Calculated properties

[r2SCAN meta-GGA] BaRh2In2 (Fddd): −ε_1/ε_2 at 633 nm = 0.17, fraction of incident sunlight absorbed by an opaque specimen = 45 %, fraction of daylight transmitted by a 10-nm-thick film = 31 %, hyperbolic bandwidth = 0.00 eV, mean imaginary part of the interband dielectric function from 800 to 2500 nm = 36